Computed values

DFT (r2SCAN) run on hexagonal Au1 N2 Sc3 in P6₃/mmc finished: total spin magnetization with SOC = 0.45 μB per formula unit
DFT (r2SCAN) run on tetragonal Al2 Sn1 Zr5 in I4/mcm finished: total spin magnetization with SOC = 1.28 μB per formula unit
r2SCAN+rVV10 run on monoclinic At2 Br3 Fr6 in C2/m finished: total spin magnetization with SOC = 0.94 μB per formula unit
DFT (r2SCAN) run on monoclinic Au1 La2 Sn1 in P2₁/m finished: total spin magnetization with SOC = 0.48 μB per formula unit
r2SCAN+rVV10 run on orthorhombic Ir2 Te2 Y5 in Cmce finished: total spin magnetization with SOC = 0.51 μB per formula unit
r2SCAN+rVV10 run on hexagonal Pt1 S3 Y8 in P6₃mc finished: total spin magnetization with SOC = 0.33 μB per formula unit